DFT results

Formula, Symmetry, Case, Method, Remark, Result
KPbInCl6, P-31c, -, r²SCAN+rVV10 shifted to the HSE06 gap, -, ordinary refractive index at 589 nm 1.84; n_c(589 nm) 1.79
KPbPaS4, Imma, -, HSE, -, calculated electronic band gap 2.57 eV
Ti3TaN4, Pm-3m, "neutral Ti vacancy, Ti-rich", r²SCAN, -, E_f (unrelaxed) 2.78 eV; total moment difference (final − initial) 0.0 μ_B
SrAl4O7, C2/c, "Cl on O's site, site 4e at 0 0.47 0.25", r²SCAN with HSE06 band edges, further charges may be stable, charge-state transition level (+/−) referenced to the VBM 5.40 eV; charge-state transition level (+/−) under the CBM 0.15 eV